DFT results

r2SCAN run on PrAlH6 in R-3m, No. 166 finished: unit-cell volume (hexagonal axes, 24 atoms) = 225.6 Å³, volume per atom = 9.400 Å³
r2SCAN+D3(BJ)-ATM run on Ga3SbAs2 in I-4m2, No. 119 finished: volume of the unit cell (Z = 2) = 292.9 Å³, volume per atom = 24.41 Å³